Calculated properties

Compound  Space group  Method  Result
SnIn  C2/m  MACE-MPA-0 (machine-learned potential)  unit cell volume (4 atoms) 109.5 Å³
Ac2IrBr  R-3m  r²SCAN+rVV10  unit-cell volume (hexagonal axes) 394.6 Å³; number of formula units Z 3; volume per atom 32.88 Å³
In3AlP4  P-43m  hybrid DFT (HSE06)  volume of the conventional unit cell 194.1 Å³; number of formula units Z 1
Pb2SeTe  R-3m  DFT (PBEsol)  volume of the conventional unit cell (hexagonal axes) 369.9 Å³; number of formula units Z 3
RuGe4  P3121  DFT (PBEsol)  conventional cell volume (Z = 3) 256.5 Å³; volume per atom 17.10 Å³
zinc blende SnGe  -  DFT (PBEsol)  volume of the conventional unit cell 230.5 Å³; number of formula units Z 4; volume per atom 28.81 Å³
Bi3Ga5O12  Ia-3d  hybrid DFT (HSE06)  volume of the unit cell 1966 Å³; number of formula units Z 8
CuAlP2S6  P-3  HSE06+D3  volume of the conventional unit cell 377.0 Å³; number of atoms in the cell 20; volume per atom 18.85 Å³
Sc5GaN6  C2/m  DFT (PBEsol)  cell volume V (Z = 2) 262.4 Å³
Tb3Au3Ga8  Immm  DFT (r2SCAN)  volume of the conventional unit cell (28 atoms) 523.6 Å³
Sc2SSe2  R-3m  HSE06+D3  unit cell volume (hexagonal axes) 348.9 Å³; number of atoms in the cell 15; volume per atom 23.26 Å³
LaCuS2  P-421m  optB88-vdW  unit cell volume (Z = 2) 189.7 Å³; volume per atom 23.72 Å³
α-BeSO4  -  DFT (PBEsol)  cell volume 141.6 Å³; number of formula units Z 2
Rb2Mg2AsSb  P4mm  DFT (PBEsol)  unit cell volume 183.5 Å³; number of formula units Z 1
Na2TaBiS6  R-3  DFT (r2SCAN)  unit-cell volume (hexagonal axes) 693.0 Å³; number of atoms in the cell 30; volume per atom 23.10 Å³
BaZnGe  P63/mmc  DFT (r2SCAN)  cell volume (Z = 2) 165.8 Å³